DFT results

1. GaAs, defect pair of a Ga-site vacancy and B replacing Ga: r²SCAN (remark: B_Ga–v_Ga can rearrange into a lower defect) minimum computed energy of the pair at 5.67 Å relative to the pair at its shortest separation (total charge -3) 0.00 eV
2. ZnO, defect pair of Ga replacing Zn and Ag replacing Zn: r²SCAN minimum computed energy of the pair at 4.56 Å relative to the pair at its shortest separation (total charge 0) 0.19 eV
3. zinc-blende AlAs in F-43m, C on As's site next to O on As's site: r²SCAN minimum computed energy of the pair at 5.68 Å relative to the pair at its shortest separation (total charge 0) 0.37 eV